First-principles data

formula  symmetry  functional  formation energy [eV/atom]
orthorhombic HfPo2  #71  r²SCAN+D4  -0.47
orthorhombic RhW3V4  #47  r2SCAN meta-GGA  -0.18